Calculated properties

| Compound | Space group | Theory | Result |
|---|---|---|---|
| orthorhombic ScHgCsSe₃ | Cmcm | r²SCAN | volume of the conventional unit cell 720.2 Å³; number of formula units Z 4 |
| hexagonal GaRbTe₂ | P6₃/mmc | r²SCAN | volume of the conventional unit cell 262.0 Å³; number of atoms in the cell 8; volume per atom 32.75 Å³ |